Calculated properties

| Compound | Symmetry | Theory | Result |
|---|---|---|---|
| C15H16ClNO2S | P-1 | r²SCAN+rVV10 | EFG V$_{zz}$ (N) -10.1 ×10²¹ V/m²; quadrupole asymmetry parameter for nitrogen 0.32; modulus of the nitrogen nuclear quadrupole coupling e²Qq/h 4.98 MHz; highest N NQR frequency 4.13 MHz; EFG V$_{zz}$ (S) 3.48 ×10²¹ V/m²; quadrupole asymmetry parameter for sulfur 0.26 |
| MgNa$_{2}$Br$_{4}$ | Cmmm | r²SCAN+rVV10 | EFG V$_{zz}$ (Na) -0.25 ×10²¹ V/m²; quadrupole asymmetry parameter for sodium 0.34; modulus of the sodium nuclear quadrupole coupling e²Qq/h 0.640 MHz; highest Na NQR frequency 0.326 MHz; EFG V$_{zz}$ (Mg) 0.27 ×10²¹ V/m²; quadrupole asymmetry parameter for magnesium 0.69 |
| Ca2HfPt4Ga3 | P-4m2 | r2SCAN | EFG V$_{zz}$ (Ca) 0.95 ×10²¹ V/m²; quadrupole asymmetry parameter for calcium 0.22; modulus of the calcium nuclear quadrupole coupling e²Qq/h 0.939 MHz; highest Ca NQR frequency 0.200 MHz; quadrupole asymmetry parameter for hafnium 0.00 |
| Cu$_{2}$BaGeSe$_{4}$ | I222 | r²SCAN+rVV10 | EFG V$_{zz}$ (Ba) 4.47 ×10²¹ V/m²; quadrupole asymmetry parameter for barium 0.42; modulus of the barium nuclear quadrupole coupling e²Qq/h 25.5 MHz; highest Ba NQR frequency 13.1 MHz; EFG V$_{zz}$ (Cu) -7.99 ×10²¹ V/m²; quadrupole asymmetry parameter for copper 0.05 |
| Y$_{2}$O$_{3}$ | R$\bar{3}$c | r2SCAN | EFG V$_{zz}$ (Y) 5.33 ×10²¹ V/m²; quadrupole asymmetry parameter for yttrium 0.00; EFG V$_{zz}$ (O) -0.79 ×10²¹ V/m²; quadrupole asymmetry parameter for oxygen 0.30; modulus of the oxygen nuclear quadrupole coupling e²Qq/h 0.491 MHz; highest O NQR frequency 0.145 MHz |
| Rh$_{2}$CoTeO$_{8}$ | Cmmm | r²SCAN+U | EFG V$_{zz}$ (Te) 2.35 ×10²¹ V/m²; quadrupole asymmetry parameter for tellurium 0.56 |
| Ni$_{4}$SrGe$_{2}$ | I4/mcm | r2SCAN | EFG V$_{zz}$ (Sr) 13.3 ×10²¹ V/m²; quadrupole asymmetry parameter for strontium 0.00; modulus of the strontium nuclear quadrupole coupling e²Qq/h 98.2 MHz; highest Sr NQR frequency 16.4 MHz; EFG V$_{zz}$ (Ni) -2.09 ×10²¹ V/m²; quadrupole asymmetry parameter for nickel 0.45 |
| CrAlSe$_{3}$ | Pnma | r2SCAN | EFG V$_{zz}$ (Al) -0.59 ×10²¹ V/m²; quadrupole asymmetry parameter for aluminum 0.87; modulus of the aluminum nuclear quadrupole coupling e²Qq/h 2.10 MHz; highest Al NQR frequency 0.567 MHz; EFG V$_{zz}$ (Cr) 0.84 ×10²¹ V/m²; quadrupole asymmetry parameter for chromium 0.70 |
| MnCuS$_{2}$ | P$\bar{4}$m2 | r2SCAN | EFG V$_{zz}$ (Cu) -0.71 ×10²¹ V/m²; quadrupole asymmetry parameter for copper 0.00; modulus of the copper nuclear quadrupole coupling e²Qq/h 3.79 MHz; highest Cu NQR frequency 1.89 MHz; EFG V$_{zz}$ (Mn) 0.10 ×10²¹ V/m²; quadrupole asymmetry parameter for manganese 0.00 |
| Mg$_{4}$Ag$_{3}$F$_{12}$ | Im$\bar{3}$ | r2SCAN | EFG V$_{zz}$ (F) -4.54 ×10²¹ V/m²; quadrupole asymmetry parameter for fluorine 0.05 |
| In$_{3}$NiSr$_{3}$Ge$_{2}$ | P$\bar{6}$2m | r2SCAN | EFG V$_{zz}$ (Sr) -2.07 ×10²¹ V/m²; quadrupole asymmetry parameter for strontium 0.87; modulus of the strontium nuclear quadrupole coupling e²Qq/h 15.3 MHz; highest Sr NQR frequency 2.38 MHz; EFG V$_{zz}$ (Ni) 3.47 ×10²¹ V/m²; quadrupole asymmetry parameter for nickel 0.00 |
| TlFr$_{3}$As | Cmcm | r²SCAN+rVV10 | EFG V$_{zz}$ (Tl) -35.8 ×10²¹ V/m²; quadrupole asymmetry parameter for thallium 0.34; EFG V$_{zz}$ (As) 12.0 ×10²¹ V/m²; quadrupole asymmetry parameter for arsenic 0.09; modulus of the arsenic nuclear quadrupole coupling e²Qq/h 90.3 MHz; highest As NQR frequency 45.2 MHz |
| Mo$_{2}$Sc$_{5}$C$_{7}$ | Cmmm | r2SCAN | EFG V$_{zz}$ (Mo) -17.1 ×10²¹ V/m²; quadrupole asymmetry parameter for molybdenum 0.59; modulus of the molybdenum nuclear quadrupole coupling e²Qq/h 9.10 MHz; highest Mo NQR frequency 2.58 MHz |
| Al$_{3}$AuPd$_{2}$ | P4/mmm | r2SCAN | EFG V$_{zz}$ (Pd) 0.25 ×10²¹ V/m²; quadrupole asymmetry parameter for palladium 0.00; modulus of the palladium nuclear quadrupole coupling e²Qq/h 3.96 MHz; highest Pd NQR frequency 1.19 MHz |
| Ru$_{3}$Lu$_{3}$Ce | R3m | r2SCAN | EFG V$_{zz}$ (Lu) 20.9 ×10²¹ V/m²; quadrupole asymmetry parameter for lutetium 0.42; modulus of the lutetium nuclear quadrupole coupling e²Qq/h 1766 MHz; highest Lu NQR frequency 371 MHz; EFG V$_{zz}$ (Ru) 13.1 ×10²¹ V/m²; quadrupole asymmetry parameter for ruthenium 0.23 |
| Zr2RuPt5 | Pbam | r2SCAN | EFG V$_{zz}$ (Zr) 0.39 ×10²¹ V/m²; modulus of the zirconium nuclear quadrupole coupling e²Qq/h 1.65 MHz; highest Zr NQR frequency 0.462 MHz |
| AlCuRbF$_{6}$ | Pnma | r²SCAN+U | EFG V$_{zz}$ (Rb) 1.55 ×10²¹ V/m²; quadrupole asymmetry parameter for rubidium 0.57; modulus of the rubidium nuclear quadrupole coupling e²Qq/h 4.99 MHz; highest Rb NQR frequency 2.63 MHz; EFG V$_{zz}$ (Cu) 28.1 ×10²¹ V/m²; quadrupole asymmetry parameter for copper 0.20 |
| CsRbCeBr6 | P-31c | r²SCAN+rVV10 | EFG V$_{zz}$ (Cs) 4.64 ×10²¹ V/m²; quadrupole asymmetry parameter for cesium 0.00; modulus of the cesium nuclear quadrupole coupling e²Qq/h 0.385 MHz; highest Cs NQR frequency 0.082 MHz; EFG V$_{zz}$ (Rb) 1.85 ×10²¹ V/m²; quadrupole asymmetry parameter for rubidium 0.00 |
| CuYCs$_{2}$I$_{6}$ | C2/m | r²SCAN+rVV10 | EFG V$_{zz}$ (Cs) -1.95 ×10²¹ V/m²; quadrupole asymmetry parameter for cesium 0.89; modulus of the cesium nuclear quadrupole coupling e²Qq/h 0.162 MHz; highest Cs NQR frequency 0.032 MHz; EFG V$_{zz}$ (Y) 3.40 ×10²¹ V/m²; quadrupole asymmetry parameter for yttrium 0.35 |
| Cs6H2BrF3 | C2/m | r²SCAN+rVV10 | EFG V$_{zz}$ (H) 0.021 ×10²¹ V/m²; quadrupole asymmetry parameter for hydrogen 0.56; modulus of the hydrogen nuclear quadrupole coupling e²Qq/h 0.0015 MHz; highest H NQR frequency 0.0013 MHz; EFG V$_{zz}$ (Br) -1.07 ×10²¹ V/m²; quadrupole asymmetry parameter for bromine 0.67 |
| VSnLi$_{2}$Br$_{6}$ | R3 | r²SCAN+U+rVV10 | EFG V$_{zz}$ (Sn) 0.58 ×10²¹ V/m²; quadrupole asymmetry parameter for tin 0.00; EFG V$_{zz}$ (V) 0.055 ×10²¹ V/m²; quadrupole asymmetry parameter for vanadium 0.00; modulus of the vanadium nuclear quadrupole coupling e²Qq/h 0.069 MHz; highest V NQR frequency 0.015 MHz |
| Zn$_{2}$CdMg$_{2}$S$_{5}$ | I$\bar{4}$m2 | r2SCAN | EFG V$_{zz}$ (Zn) 1.36 ×10²¹ V/m²; quadrupole asymmetry parameter for zinc 0.38; modulus of the zinc nuclear quadrupole coupling e²Qq/h 4.00 MHz; highest Zn NQR frequency 1.17 MHz |
| GaZn$_{2}$Ba$_{2}$ | C2/m | r2SCAN | EFG V$_{zz}$ (Ga) -2.59 ×10²¹ V/m²; quadrupole asymmetry parameter for gallium 0.57; modulus of the gallium nuclear quadrupole coupling e²Qq/h 10.7 MHz; highest Ga NQR frequency 5.63 MHz |
| VNa$_{3}$OS$_{3}$ | Pnma | r2SCAN | EFG V$_{zz}$ (V) 1.88 ×10²¹ V/m²; quadrupole asymmetry parameter for vanadium 0.51; modulus of the vanadium nuclear quadrupole coupling e²Qq/h 2.36 MHz; highest V NQR frequency 0.493 MHz; EFG V$_{zz}$ (O) -0.38 ×10²¹ V/m²; quadrupole asymmetry parameter for oxygen 0.54 |